compound	symmetry	theory	result
tetragonal CdSnSe2	No. 115	PET-MAD-S 1.6 (machine-learned potential)	cell volume 133.5 Å³; number of atoms in the cell 4
cubic BaLa3Al4O12	No. 229	r2SCAN meta-GGA	cell volume (40 atoms) 444.4 Å³
rhombohedral Hf3Zr2B4N	No. 160	SevenNet-l3i5 (machine-learned potential)	cell volume (hexagonal axes) 415.3 Å³; number of atoms in the cell 30; volume per atom 13.84 Å³
tetragonal KNbMoO6	No. 76	r2SCAN+rVV10	cell volume 563.4 Å³; number of formula units Z 4; volume per atom 15.65 Å³
tetragonal NiAg2Al4	No. 107	EAM (force field)	cell volume (Z = 2) 224.4 Å³
MoWSe4	P-6m2	r2SCAN+rVV10+SOC	cell volume 123.9 Å³; number of formula units Z 1
cubic NaMoGa2F6	No. 225	HSE06 hybrid DFT	cell volume (40 atoms) 625.2 Å³
Ge4SSe3	Pm	r2SCAN+rVV10	cell volume 184.2 Å³; number of formula units Z 1; volume per atom 23.02 Å³
monoclinic Pb6CdZnSe8	No. 10	GFN1-xTB (tight binding)	cell volume 405.9 Å³; number of formula units Z 1
monoclinic Y2InGaAl3Sb7	No. 8	PET-OMat-S+D3(BJ) (machine-learned potential)	cell volume (28 atoms) 815.3 Å³; volume per atom 29.12 Å³
tetragonal Y2VAsO8	No. 119	SevenNet-l3i5 (machine-learned potential)	cell volume 330.1 Å³; number of atoms in the cell 24; volume per atom 13.76 Å³
orthorhombic SiC (silicon carbide)	No. 36	r2SCAN meta-GGA	cell volume 247.8 Å³; number of formula units Z 12
tetragonal HfZr5Au2N2	No. 139	PET-OMat-S (machine-learned potential)	cell volume 352.0 Å³; number of formula units Z 2
monoclinic HfSnTe4	No. 10	optB88-vdW	cell volume (6 atoms) 202.4 Å³
orthorhombic GeSi7C8	No. 25	r2SCAN meta-GGA	cell volume 168.3 Å³; number of atoms in the cell 16
Cd16Zn15InNTe31	Cm	HSEsol	cell volume 3876 Å³; number of formula units Z 2